Formula, Symmetry, Functional, Result
Ba2LaNbO6 (barium lanthanum niobium oxide), I4/m, r²SCAN, unit cell volume 323.5 Å³; number of formula units Z 2
In8Se7S5, Imm2, r²SCAN+rVV10, unit cell volume 2102 Å³; number of atoms in the cell 80
C8H8B2F4, P21/c, r²SCAN+rVV10, volume of the unit cell 407.9 Å³; number of atoms in the cell 44
KAgPdF6 (potassium silver palladium fluoride), P3m1, r²SCAN, cell volume V 120.7 Å³; number of formula units Z 1
YCuSnS3, Ama2, r²SCAN, unit cell volume 528.5 Å³; number of atoms in the cell 24; volume per atom 22.02 Å³
LuBO3, Pmmn, GGA-PBEsol, unit cell volume 116.3 Å³; number of formula units Z 2; volume per atom 11.63 Å³
Sr2HfTaO6 (strontium hafnium tantalum oxide), C2/m, MACE-MPA-0 (machine-learned potential), cell volume V 273.0 Å³; number of atoms in the cell 20
CsPbLuF6 (cesium lead lutetium fluoride), P3m1, r²SCAN, unit cell volume 156.8 Å³; number of atoms in the cell 9
GdYFe2O6 (gadolinium yttrium iron oxide), Pmc21, HSE, unit cell volume 226.8 Å³; number of atoms in the cell 20; volume per atom 11.34 Å³
Ge11C, Cm, GGA-PBEsol, volume of the conventional unit cell (Z = 2) 500.9 Å³
Ag2GaAlS4 (silver gallium aluminum sulfide), I-4, r²SCAN, cell volume (16 atoms) 341.9 Å³
SmCo3B2 (samarium cobalt boride), P6/mmm, r²SCAN, conventional cell volume (Z = 1) 65.94 Å³
Sr3ZnS4, P4/mmm, DFT-LDA, unit cell volume (8 atoms) 189.6 Å³
Ca5Ga2Ge, I4/mcm, r²SCAN, volume of the unit cell 905.6 Å³; number of formula units Z 4
SbWAs3, R-3c, GGA-PBEsol, "unit cell volume (hexagonal axes, Z = 6) 622.0 Å³"
Sr24Ge7SiO40, Imm2, r²SCANh, cell volume V (144 atoms) 2107 Å³; volume per atom 14.63 Å³